First-principles data

formula	space group	method	result
La7SbSe5	Cmcm	r²SCAN+rVV10	mean Bader charge (La) 1.37 e; mean Bader charge (Sb) -1.92 e; mean Bader charge (Se) -1.54 e
Ba3MgIn	Cmcm	DFT-r2SCAN	mean Bader charge (Ba) 0.87 e; mean Bader charge (Mg) -0.86 e; mean Bader charge (In) -1.76 e
scandium oxysulfide	P-3m1	DFT-r2SCAN	mean Bader charge (Sc) 2.03 e; mean Bader charge (O) -1.36 e; mean Bader charge (S) -1.34 e
BiScSbO6	P-31c	DFT-r2SCAN	mean Bader charge (Bi) 2.29 e; mean Bader charge (Sc) 2.12 e; mean Bader charge (Sb) 3.05 e; mean Bader charge (O) -1.24 e
Tl2H2Se	C2/m	r²SCAN+rVV10	mean Bader charge (Tl) 0.47 e; mean Bader charge (H) -0.02 e; mean Bader charge (Se) -0.90 e
Ta4FeB	P4/mcc	DFT-r2SCAN	mean Bader charge (Ta) 0.65 e; mean Bader charge (Fe) -1.06 e; mean Bader charge (B) -1.55 e
Cs5Rb2OCl	Cmc2_1	r²SCAN+rVV10	mean Bader charge (Cs) 0.61 e; mean Bader charge (Rb) -0.34 e; mean Bader charge (O) -1.47 e; mean Bader charge (Cl) -0.89 e
LiTiCoH6	F-43m	DFT-r2SCAN	mean Bader charge (Li) 0.89 e; mean Bader charge (Ti) 1.58 e; mean Bader charge (Co) 0.14 e; mean Bader charge (H) -0.43 e
potassium sulfide	P6_3/mmc	r²SCAN+rVV10	mean Bader charge (K) 0.77 e; mean Bader charge (S) -1.54 e
Ti6Ga2C	P-62m	DFT-r2SCAN	mean Bader charge (Ti) 0.93 e; mean Bader charge (Ga) -1.70 e; mean Bader charge (C) -2.16 e
TaNi2Cu	Pmmn	DFT-r2SCAN	mean Bader charge (Ta) 1.33 e; mean Bader charge (Ni) -0.51 e; mean Bader charge (Cu) -0.30 e
Ba2Pd5P	I4mm	DFT-r2SCAN	mean Bader charge (Ba) 1.27 e; mean Bader charge (Pd) -0.45 e; mean Bader charge (P) -0.28 e